Computed values

DFT (r2SCAN) predicts that BaIn5 (Cmmm, #65) has a nearest-neighbour In–In distance of 3.06 Å and a first-neighbor distance r(Ba–In) of 3.56 Å.

r2SCAN+rVV10 predicts that I3LiPu (P2_1/m, #11) has a first-neighbor distance r(Li–I) of 2.72 Å and a first-neighbor distance r(Pu–I) of 3.14 Å.

r2SCAN+rVV10 predicts that C16H10CrO6S (P2_1/m, #11) has a first-neighbor distance r(H–C) of 1.08 Å, a first-neighbor distance r(C–O) of 1.15 Å, a nearest-neighbour C–C distance of 1.38 Å, a first-neighbor distance r(C–S) of 1.72 Å and a first-neighbor distance r(Cr–C) of 1.85 Å.

DFT (r2SCAN) gives Ga4La3Ni2 (C2/m, #12) a first-neighbor distance r(Ni–Ga) of 2.39 Å, a first-neighbor distance r(La–Ni) of 3.13 Å and a first-neighbor distance r(La–Ga) of 3.17 Å.

DFT (r2SCAN) predicts that ordered NaNbSe0.5S1.5 (P3m1, #156) has a first-neighbor distance r(Nb–S) of 2.52 Å, a first-neighbor distance r(Nb–Se) of 2.61 Å and a first-neighbor distance r(Na–S) of 2.80 Å.

r2SCAN+rVV10 gives Cl6HKRh (P1, #1) a first-neighbor distance r(H–Cl) of 1.40 Å, a first-neighbor distance r(Rh–Cl) of 2.29 Å and a first-neighbor distance r(K–Cl) of 3.10 Å.

r2SCAN+rVV10 gives LaSb3Y2 (Immm, #71) a first-neighbor distance r(Y–Sb) of 3.10 Å and a first-neighbor distance r(La–Sb) of 3.16 Å.

r2SCAN+rVV10 predicts that Cs10P4PdS16 (P4_2/mmc, #131) has a first-neighbor distance r(P–S) of 2.01 Å, a first-neighbor distance r(Pd–S) of 2.34 Å, a first-neighbor distance r(Cs–Pd) of 3.28 Å and a first-neighbor distance r(Cs–S) of 3.46 Å.